First-principles data

At the optB88-vdW level, Cu2CdSnS2Se2 (space group Amm2, #38) (remark: doubtful: it includes the strain energy of another functional's geometry) shows an energy relative to the Fmm2 ordering of -0.554 meV per atom.